LiMn(HPO₄)₂ [P2₁2₁2, orthorhombic] was studied in HSE06, where its max abs(m) in Mn atomic spheres equals 3.35 μ_B.

Y on Li's site in KLiYF5 [P21/c] was studied in r²SCAN with HSE06 band edges, where its unpaired-spin count for q = +2 equals 0.00, its unpaired-spin count for q = +1 equals 1, its unpaired-spin count for q = 0 equals 0.00, its unpaired-spin count for q = -1 equals 1 and its unpaired-spin count for q = -2 equals 0.00.